{"compound": "monoclinic Pd₃PtTe₄", "space_group": "No. 12", "method": "PET-MAD-S 1.6 (machine-learned potential)", "cell volume [Å³]": 352.0, "number of atoms in the cell": 16, "volume per atom [Å³]": 22.00}
{"compound": "tetragonal Co₄Pt", "space_group": "No. 87", "method": "r2SCAN meta-GGA", "cell volume [Å³]": 118.8, "number of atoms in the cell": 10}
{"compound": "tetragonal MnGaMoO₆", "space_group": "No. 102", "method": "r2SCAN+U", "cell volume [Å³]": 182.5, "number of formula units Z": 2}
{"compound": "orthorhombic GaSnTaO₆", "space_group": "No. 33", "method": "r2SCAN+rVV10", "cell volume [Å³]": 394.6, "number of atoms in the cell": 36}